Simulation summary

| Compound | Symmetry | Case | Functional | WF [eV] |
|---|---|---|---|---|
| Ag2Sn (100) surface | I4/mmm | film 9.1 angstroms in thickness | vdW-DF-cx | 4.23 |
| SrCa2Al | - | (110) film, approximately 8 Å thick, indexed in the ordered unit cell, with Sc on the outermost Ca sites | AM05 | 2.32 |
| DyB2C2 (001) surface | P4/mbm | top layer Dy, then B2C2 | r2SCAN | 3.73 |
| ZnSnBi2 (110) surface | I-42d | film 6.9 angstroms in thickness | r2SCAN+SOC | 4.34 |
| Cu5In (100) surface | Cmmm | film 7.6 angstroms in thickness | HSE06 | 4.33 |
| Sc2SbSe (11-20) surface | P-6m2 | film 5.9 angstroms in thickness | PBEsol | 3.90 |
| trigonal SrGe2 (0001) surface | - | top layer half a layer of Sr, then Ge | r2SCAN | 2.26 |
| Au4Ag3 (110) surface | Immm | film 11.7 angstroms in thickness | HSE06 | 4.77 |
| VCoB3 (131) surface | Cmcm | non-spin-polarized | PBEsol | 4.98 |
| AgCr2S4 (100) surface | Fd-3m | top layer half a layer of Ag, then 2 S | r2SCAN | 5.61 |
| La2PdAu3Ge4 (001) surface | P4mm | top layer Ge, then 2 Au | r2SCAN | 4.59 |
| Hf5In2 | C2/m | (100) surface, 6.3 Å film | PBEsol | 3.58 |
| HfTi4N5 | Immm | (010) surface, 8.6 Å film | r2SCAN | 2.48 |
| La2Pd2AsPO2 (101) surface | P4mm | top layer As, then PdO | r2SCAN | 4.15 |
| L21 Co2ZrSn (111) surface | - | top layer Zr, then Co | r2SCAN | 2.84 |
| CrSi2-type WAl2 (0001) surface | - | - | r2SCAN | 4.42 |
| Sr2Ir5B4 (001) surface | Fmmm | top layer half a layer of Ir, then Sr | r2SCAN | 3.41 |
| Hf5Al3N (10-11) surface | P63/mcm | top layer Hf, then N | r2SCAN | 3.40 |
| CaY3O2N2 (101) surface | C2/m | - | r2SCAN | 2.39 |
| Ti7VN8 | Fm-3m | (100) surface, ending in Ti3VN4 over Ti4N4 | r2SCAN | 2.84 |
| HfPtPd2 (001) surface | Cmcm | film 6.9 angstroms in thickness | LDA | 5.22 |
| EuPt4In | F-43m | (110) surface, ending in half a plane of Pt over EuPt2In | r2SCAN | 4.04 |
| MoCo2B4 (001) surface | Immm | top layer Co, then B | r2SCAN | 5.04 |
| Sr5Zn2 (100) surface | C2/c | film 9.1 angstroms in thickness | SG4 | 2.45 |